{"formula": "Cu2MgSiTe4", "sg": "I-42m", "xc": "r2SCAN and r2SCAN+rVV10", "static ε_r": 10.7}